{"compound": "α-Bi₂O₅Se", "space_group": "Aem2", "system": "n-type carriers", "method": "HSE06+SOC", "Seebeck coefficient α for a doping density of 1e+18/cm³ at 300 K [uV/K]": -553, "Seebeck coefficient α for a doping density of 1e+19/cm³ at 300 K [uV/K]": -356, "Seebeck coefficient α for a doping density of 1e+20/cm³ at 300 K [uV/K]": -171, "Seebeck coefficient α for a doping density of 1e+21/cm³ at 300 K [uV/K]": -40}
{"compound": "Cu₂SiTe₂Se", "space_group": "Cmc2₁", "system": "n-type carriers", "method": "r2SCAN+SOC", "remark": "The undoped crystal's own electrons and holes change the coefficient by 10 μV/K or more up to 10¹⁹ per cm³ at 600 K and up to 10²⁰ at 900 K, and the second set's often at heavier doping and lower temperature too. Those values hang on the gap, and on giving electrons and holes the same relaxation time. r2SCAN usually makes a gap too narrow. HSE06 gives these bands a gap of 0.94 eV", "Seebeck coefficient α for a doping density of 1e+18/cm³ at 300 K [uV/K]": -513, "Seebeck coefficient α for a doping density of 1e+19/cm³ at 300 K [uV/K]": -318, "Seebeck coefficient α for a doping density of 1e+20/cm³ at 300 K [uV/K]": -144, "Seebeck coefficient α for a doping density of 1e+21/cm³ at 300 K [uV/K]": -41}
{"compound": "Al₁₀PdBa₃O₂₀", "space_group": "C2/m", "system": "n-type carriers", "method": "HSE06+SOC", "remark": "The electrons are so heavy that they may hop rather than move in bands, which the calculation assumes", "Seebeck coefficient α for a doping density of 1e+18/cm³ at 300 K [uV/K]": -733, "Seebeck coefficient α for a doping density of 1e+19/cm³ at 300 K [uV/K]": -535, "Seebeck coefficient α for a doping density of 1e+20/cm³ at 300 K [uV/K]": -335, "Seebeck coefficient α for a doping density of 1e+21/cm³ at 300 K [uV/K]": -120}
{"compound": "delafossite-type copper tantalum nitride", "system": "mobile holes (h⁺)", "method": "r2SCAN+SOC", "remark": "The undoped crystal's own electrons and holes change the coefficient by 10 μV/K or more up to 10¹⁸ per cm³ at 600 K and up to 10¹⁹ at 900 K, and the second set's often at heavier doping and lower temperature too. Those values hang on the gap, and on giving electrons and holes the same relaxation time. r2SCAN usually makes a gap too narrow. HSE06 gives these bands a gap of 1.45 eV", "Seebeck coefficient α for a doping density of 1e+18/cm³ at 300 K [uV/K]": 366, "Seebeck coefficient α for a doping density of 1e+19/cm³ at 300 K [uV/K]": 182, "Seebeck coefficient α for a doping density of 1e+20/cm³ at 300 K [uV/K]": 84, "Seebeck coefficient α for a doping density of 1e+21/cm³ at 300 K [uV/K]": 85}
{"compound": "antiperovskite InNi₃N", "system": "mobile holes (h⁺)", "method": "HSE06+SOC", "Seebeck coefficient α for a doping density of 1e+18/cm³ at 300 K [uV/K]": 8, "Seebeck coefficient α for a doping density of 1e+19/cm³ at 300 K [uV/K]": 8, "Seebeck coefficient α for a doping density of 1e+20/cm³ at 300 K [uV/K]": 8, "Seebeck coefficient α for a doping density of 1e+21/cm³ at 300 K [uV/K]": 9}
{"compound": "NiMgCaH₄", "space_group": "P2₁3", "system": "mobile holes (h⁺)", "method": "r2SCAN+SOC", "Seebeck coefficient α for a doping density of 1e+18/cm³ at 300 K [uV/K]": 751, "Seebeck coefficient α for a doping density of 1e+19/cm³ at 300 K [uV/K]": 553, "Seebeck coefficient α for a doping density of 1e+20/cm³ at 300 K [uV/K]": 355, "Seebeck coefficient α for a doping density of 1e+21/cm³ at 300 K [uV/K]": 160}
{"compound": "AlLiNa₂F₆", "space_group": "P2₁/c", "system": "n-type carriers", "method": "HSE06+SOC", "Seebeck coefficient α for a doping density of 1e+18/cm³ at 300 K [uV/K]": -424, "Seebeck coefficient α for a doping density of 1e+19/cm³ at 300 K [uV/K]": -232, "Seebeck coefficient α for a doping density of 1e+20/cm³ at 300 K [uV/K]": -79}
{"compound": "In₂ZnSe₃S", "space_group": "P1", "system": "mobile holes (h⁺)", "method": "HSE06+SOC", "Seebeck coefficient α for a doping density of 1e+18/cm³ at 300 K [uV/K]": 449, "Seebeck coefficient α for a doping density of 1e+19/cm³ at 300 K [uV/K]": 263, "Seebeck coefficient α for a doping density of 1e+20/cm³ at 300 K [uV/K]": 134, "Seebeck coefficient α for a doping density of 1e+21/cm³ at 300 K [uV/K]": 53}
{"compound": "InCuY₂S₄", "space_group": "Cmcm", "system": "mobile holes (h⁺)", "method": "r2SCAN+SOC", "remark": "The undoped crystal's own electrons and holes change the coefficient by 10 μV/K or more up to 10¹⁸ per cm³ at 900 K, and the second set's often at heavier doping and lower temperature too. Those values hang on the gap, and on giving electrons and holes the same relaxation time. r2SCAN usually makes a gap too narrow. HSE06 gives these bands a gap of 1.35 eV", "Seebeck coefficient α for a doping density of 1e+18/cm³ at 300 K [uV/K]": 452, "Seebeck coefficient α for a doping density of 1e+19/cm³ at 300 K [uV/K]": 259, "Seebeck coefficient α for a doping density of 1e+20/cm³ at 300 K [uV/K]": 97, "Seebeck coefficient α for a doping density of 1e+21/cm³ at 300 K [uV/K]": 49}
{"compound": "BiAsSe3", "space_group": "P21/m", "system": "holes", "method": "r2SCAN+SOC", "remark": "The undoped crystal's own electrons and holes change the coefficient by 10 μV/K or more up to 10¹⁹ per cm³ at 600 K and up to 10²⁰ at 900 K, and the second set's often at heavier doping and lower temperature too. Those values hang on the gap, and on giving electrons and holes the same relaxation time. r2SCAN usually makes a gap too narrow. HSE06 gives these bands a gap of 0.67 eV", "Seebeck coefficient α for a doping density of 1e+18/cm³ at 300 K [uV/K]": 537, "Seebeck coefficient α for a doping density of 1e+19/cm³ at 300 K [uV/K]": 341, "Seebeck coefficient α for a doping density of 1e+20/cm³ at 300 K [uV/K]": 160, "Seebeck coefficient α for a doping density of 1e+21/cm³ at 300 K [uV/K]": 49}
{"compound": "CaPdP2O7", "space_group": "Imma", "system": "holes", "method": "r2SCAN+SOC", "remark": "The undoped crystal's own electrons and holes change the coefficient by 10 μV/K or more up to 10¹⁸ per cm³ at 600 K and up to 10¹⁹ at 900 K, and the second set's often at heavier doping and lower temperature too. Those values hang on the gap, and on giving electrons and holes the same relaxation time. r2SCAN usually makes a gap too narrow. HSE06 gives these bands a gap of 2.38 eV", "Seebeck coefficient α for a doping density of 1e+18/cm³ at 300 K [uV/K]": 670, "Seebeck coefficient α for a doping density of 1e+19/cm³ at 300 K [uV/K]": 471, "Seebeck coefficient α for a doping density of 1e+20/cm³ at 300 K [uV/K]": 271, "Seebeck coefficient α for a doping density of 1e+21/cm³ at 300 K [uV/K]": 55}
{"compound": "LaYZn2As2O2", "space_group": "P4mm", "system": "electrons", "method": "HSE06+SOC", "Seebeck coefficient α for a doping density of 1e+18/cm³ at 300 K [uV/K]": -363, "Seebeck coefficient α for a doping density of 1e+19/cm³ at 300 K [uV/K]": -184, "Seebeck coefficient α for a doping density of 1e+20/cm³ at 300 K [uV/K]": -98, "Seebeck coefficient α for a doping density of 1e+21/cm³ at 300 K [uV/K]": -41}